Simulation summary

AuAg₃Ca [I4mm, #107] was studied in r2SCAN meta-GGA, where its hyperbolic bandwidth equals 0.00 eV and its mean ε2 over 800–2500 nm (interband only, no Drude term) equals 26.

Within TM, a (1 0 0)-oriented MnK₂I₅ surface [I4mm, #107] (8.3 Å thick) is found to have a total magnetic moment per atom of 0.50 Bohr magnetons per atom.

AlGaAu₆Ba₂ [C2/m, #12] was studied in r2SCAN meta-GGA, where its unscreened free-carrier plasma energy ħω_p equals 3.84 eV, its lowest unscreened intraband plasma energy over electric-field directions equals 3.59 eV, its lowest volume plasmon energy E_p equals 19.65 eV, its plasmonic FOM (−Re ε/Im ε) at 633 nm equals 0.46, its solar absorptivity of the opaque material equals 38 % and its luminous transmittance of a 10 nm thick film equals 34 %.

Within r2SCAN meta-GGA, ReRa₂LiO₆ [Fm3̄m, #225] is found to have a highest ν_NQR(O) of 0.275 MHz.